{"compound": "copper zinc silicon sulfide", "space_group": "Pc", "method": "DFT (r2SCAN)", "RMS displacement per Cartesian direction of Si atoms at 0 K [pm]": 4.7, "RMS displacement per Cartesian direction of Si atoms at 300 K [pm]": 7.9, "RMS displacement per Cartesian direction of S atoms at 0 K [pm]": 4.9, "RMS displacement per Cartesian direction of S atoms at 300 K [pm]": 8.6, "RMS displacement per Cartesian direction of Cu atoms at 0 K [pm]": 5.2, "RMS displacement per Cartesian direction of Cu atoms at 300 K [pm]": 11.7}